compound	functional	remark	threshold shift [V]	added thickness [Å]	energy per cation from its crystalline oxide [eV]
a-SiO2/a-HfO2 heterostructure with a ternary oxide interlayer of 50 cation% Ga and 50 cation% Pr	r2SCAN meta-GGA	a learned potential made the glass	-0.323	2.42	-0.105